First-principles data

## tetragonal ordered ZnS0.5Se0.5 (P-4m2)
SevenNet-0+D3(BJ) (machine-learned potential) results
volume of the conventional unit cell: 84.23 Å³
number of atoms in the cell: 4

## tetragonal ordered Ba0.25Sr0.75S (P4/mmm)
GGA-PBEsol results
unit cell volume (8 atoms): 224.0 Å³